## LiDyS2 (R-3m, rhombohedral), hole-type charge carriers
r2SCAN with spin–orbit coupling results
highest power factor over relaxation time (300 K): 9.1 ×10¹⁰ W/(m K² s)
highest power factor over relaxation time (600 K): 26 ×10¹⁰ W/(m K² s)
highest power factor over relaxation time (900 K): 52 ×10¹⁰ W/(m K² s)

## zinc orthostannate (Cmmm, orthorhombic), electrons in the conduction band
r2SCAN with spin–orbit coupling results
highest power factor over relaxation time (300 K): 1.8 ×10¹⁰ W/(m K² s)
highest power factor over relaxation time (600 K): 5.1 ×10¹⁰ W/(m K² s)
highest power factor over relaxation time (900 K): 9.2 ×10¹⁰ W/(m K² s)